First-principles data

crystal; space group; method; result
NbNiTl; F-43m; r²SCAN with spin-orbit coupling; signed inversion gap at the r2SCAN level (positive if normal, negative if inverted) 0.06 eV
Li2MnF4; Imma; r²SCAN+U; "crystal density 3.13 g/cm³; formation energy with respect to competing phases 46 meV per atom"